DFT results

| Crystal | Symmetry | Theory | Cell volume (Z = 2) [Å³] |
|---|---|---|---|
| NiPdGeSi | Pm, No. 6 | DFT-PBEsol | 110.5 |